BaAu$_2$Ga$_2$Sn (space group P$\bar{3}$m1) by r²SCAN => energy above hull 120 meV/atom, cohesive energy 3.41 eV/atom, states at Fermi level 0.39 per eV per atom, unenhanced Sommerfeld coefficient 5.52 mJ/(mol K²), density 9.13 g/cm³, formation energy with spin-orbit coupling -0.448 eV/atom
Ca$_6$CuAu$_3$ (space group P2$_1$/m) by r²SCAN => energy above hull 85 meV/atom, cohesive energy 3.17 eV/atom, states at Fermi level 0.67 per eV per atom, unenhanced Sommerfeld coefficient 15.8 mJ/(mol K²), density 5.19 g/cm³, formation energy with spin-orbit coupling -0.517 eV/atom
Y$_4$AuPSe$_2$ (space group P2/m) by r²SCAN => energy above hull 69 meV/atom, cohesive energy 5.25 eV/atom, states at Fermi level 0.50 per eV per atom, unenhanced Sommerfeld coefficient 9.36 mJ/(mol K²), density 6.34 g/cm³, formation energy with spin-orbit coupling -1.725 eV/atom
RbCr$_2$F$_{12}$ (space group P1) by r²SCAN+U+rVV10 => energy above hull 12 meV/atom, states at Fermi level 0.49 per eV per atom, unenhanced Sommerfeld coefficient 17.2 mJ/(mol K²), density 3.48 g/cm³
PuOsB$_4$ (space group Cmmm) by r²SCAN => energy above hull 0.0 meV/atom, cohesive energy 6.59 eV/atom, states at Fermi level 0.32 per eV per atom, unenhanced Sommerfeld coefficient 4.62 mJ/(mol K²), density 12.81 g/cm³, formation energy with spin-orbit coupling -0.579 eV/atom
CsRhUS3 (space group Cmcm) by r²SCAN+rVV10 => energy above hull 14 meV/atom, cohesive energy 5.05 eV/atom, states at Fermi level 0.37 per eV per atom, unenhanced Sommerfeld coefficient 5.16 mJ/(mol K²), density 6.37 g/cm³, formation energy with spin-orbit coupling -1.420 eV/atom
Zr2Te3Se (space group P-3m1) by r²SCAN+rVV10 => energy above hull 10 meV/atom, cohesive energy 4.87 eV/atom, states at Fermi level 0.12 per eV per atom, unenhanced Sommerfeld coefficient 1.68 mJ/(mol K²), density 5.97 g/cm³, formation energy with spin-orbit coupling -1.173 eV/atom
Ca$_6$P$_2$N (space group P2$_1$/c) by r²SCAN+rVV10 => energy above hull 63 meV/atom, cohesive energy 3.82 eV/atom, states at Fermi level 0.04 per eV per atom, unenhanced Sommerfeld coefficient 0.81 mJ/(mol K²), density 2.33 g/cm³